{"compound": "bilayer with SnSe on top of PtSe2", "method": "r2SCAN+rVV10 with HSE06 band edges", "remark": "this method failed a lab check: barrier for holes", "VBO (PtSe2 relative to SnSe) [eV]": -0.873}
{"compound": "bilayer with GaS on top of WSe2", "method": "r2SCAN+rVV10 with HSE06 band edges", "remark": "this method failed a lab check: barrier for holes", "VBO (WSe2 relative to GaS) [eV]": 1.58}
{"compound": "bilayer with CaFI on top of CdI2", "method": "r2SCAN+rVV10 with HSE06 band edges", "remark": "this method failed a lab check: barrier for holes", "VBO (CdI2 relative to CaFI) [eV]": 0.371}
{"compound": "bilayer with MgCl2 on top of MoS2", "method": "r2SCAN+rVV10 with HSE06 band edges", "remark": "this method failed a lab check: barrier for holes", "VBO (MoS2 relative to MgCl2) [eV]": 2.95}
{"compound": "PtO2 on HfNBr", "method": "r2SCAN+rVV10 with HSE06 band edges", "remark": "this method failed a lab check: barrier for holes", "VBO (HfNBr relative to PtO2) [eV]": 1.26}
{"compound": "bilayer with PtS2 on top of WS2", "method": "r2SCAN+rVV10 with HSE06 band edges", "remark": "this method failed a lab check: barrier for holes", "VBO (WS2 relative to PtS2) [eV]": 1.030}
{"compound": "CaI2 on GeSe", "method": "r2SCAN+rVV10 with HSE06 band edges", "remark": "this method failed a lab check: barrier for holes", "VBO (GeSe relative to CaI2) [eV]": 2.13}
{"compound": "bilayer with SnS2 on top of MoSi2N4", "method": "r2SCAN+rVV10 with HSE06 band edges", "remark": "this method failed a lab check: barrier for holes", "VBO (MoSi2N4 relative to SnS2) [eV]": 1.40}
{"compound": "bilayer with HfSSe on top of WS2", "method": "r2SCAN+rVV10 with HSE06 band edges", "remark": "this method failed a lab check: barrier for holes", "VBO (WS2 relative to HfSSe) [eV]": 0.340}
{"compound": "bilayer with antimonene on top of PtTe2", "method": "r2SCAN+rVV10 with HSE06 band edges", "remark": "this method failed a lab check: barrier for holes", "VBO (PtTe2 relative to antimonene) [eV]": 0.411}
{"compound": "bilayer with PtTeSe on top of PdS2", "method": "r2SCAN+rVV10 with HSE06 band edges", "remark": "this method failed a lab check: barrier for holes", "VBO (PdS2 relative to PtTeSe) [eV]": -0.637}
{"compound": "Bi2Te2Se on MoTe2", "method": "r2SCAN+rVV10 with HSE06 band edges", "remark": "unreliable, as it has next to no gap; this method failed a lab check: barrier for holes", "VBO (MoTe2 relative to Bi2Te2Se) [eV]": 0.508}
{"compound": "WSi2N4 on MoSi2N4", "method": "r2SCAN+rVV10 with HSE06 band edges", "remark": "this method failed a lab check: barrier for holes", "VBO (MoSi2N4 relative to WSi2N4) [eV]": -0.293}
{"compound": "bilayer with YOI on top of PtTe2", "method": "r2SCAN+rVV10 with HSE06 band edges", "remark": "this method failed a lab check: barrier for holes", "VBO (PtTe2 relative to YOI) [eV]": 2.37}
{"compound": "WSi2N4 on MoSe2", "method": "r2SCAN+rVV10 with HSE06 band edges", "remark": "this method failed a lab check: barrier for holes", "VBO (MoSe2 relative to WSi2N4) [eV]": 0.104}
{"compound": "bilayer with PbI2 on top of PtSeTe", "method": "r2SCAN+rVV10 with HSE06 band edges", "remark": "this method failed a lab check: barrier for holes", "VBO (PtSeTe relative to PbI2) [eV]": 1.968}
{"compound": "bilayer with In2Se3-tet on top of GaSe", "method": "r2SCAN+rVV10 with HSE06 band edges", "remark": "this method failed a lab check: barrier for holes", "VBO (GaSe relative to In2Se3-tet) [eV]": -0.857}
{"compound": "ZrSe3 on InSe", "method": "r2SCAN+rVV10 with HSE06 band edges", "remark": "this method failed a lab check: barrier for holes", "VBO (InSe relative to ZrSe3) [eV]": -0.688}
{"compound": "bilayer with ZrSe2 on top of WTeS", "method": "r2SCAN+rVV10 with HSE06 band edges", "remark": "this method failed a lab check: barrier for holes", "VBO (WTeS relative to ZrSe2) [eV]": -0.0599}
{"compound": "HfS2 on WS2", "method": "r2SCAN+rVV10 with HSE06 band edges", "remark": "this method failed a lab check: barrier for holes", "VBO (WS2 relative to HfS2) [eV]": 1.019}
{"compound": "bilayer with HfSSe on top of WTe2", "method": "r2SCAN+rVV10 with HSE06 band edges", "remark": "unreliable, as it has next to no gap; this method failed a lab check: barrier for holes", "VBO (WTe2 relative to HfSSe) [eV]": 1.37}
{"compound": "bilayer with SnS on top of ZnPS3", "method": "r2SCAN+rVV10 with HSE06 band edges", "remark": "this method failed a lab check: barrier for holes", "VBO (ZnPS3 relative to SnS) [eV]": -1.702}